{"compound": "cubic CsHgCl3", "space_group": "Pm-3m", "method": "HSE06 hybrid DFT", "calculated direct gap Eg^dir [eV]": 1.92}